compound & space group & theory & net magnetic moment [μB/formula unit] \\
\hline
MnNiTe4 & P2/m & BEEF-vdW & 2.62 \\